DFT results

When the Y-Ir-Zn compound Y2Ir2Zn (C2/c) is calculated with r2SCAN meta-GGA, the Vzz at the Y nucleus is 8.43 ×10²¹ V/m², the asymmetry parameter of the electric field gradient at Y is 0.68, the Vzz at the Zn nucleus is -8.22 ×10²¹ V/m², the asymmetry parameter of the electric field gradient at Zn is 0.32, the abs(CQ) for Zn is 24.3 MHz and the highest pure quadrupole resonance frequency of zinc is 7.13 MHz.
We ran r2SCAN meta-GGA on the Sc-Mg-In compound ScMgIn2 (Cmcm) and found that its 400–700 nm absorption cross section per volume of a sphere in water in the small-particle limit is 13 μm²/μm³ and its 700–1350 nm absorption cross section per volume of a sphere in water in the small-particle limit is 4.0 μm²/μm³.
We ran r2SCAN meta-GGA on the scandium iridium aluminum silicide Sc3IrAl3Si2 (P-62m) and found that its bulk modulus B is 120 GPa.
When the lanthanum zinc gallium germanide La2Zn3GaGe4 (P-4m2) is calculated with r2SCAN meta-GGA, the ε2 at 3 eV excluding the intraband (Drude) term is 18 and the ε2 at 5 eV excluding the intraband (Drude) term is 6.5.